Computed values

ordered Sr0.5Ca3.5Pd in Fm-3m, compare: mixture by BEEF-vdW -> formation energy in BEEF-vdW -0.314 eV per atom, spread of the formation energy over BEEF-vdW's ensemble 0.113 eV per atom, spread of the energy above the mixture of its competing phases 23 meV per atom, share of the ensemble in which it lies below the mixture of its competing phases 2 %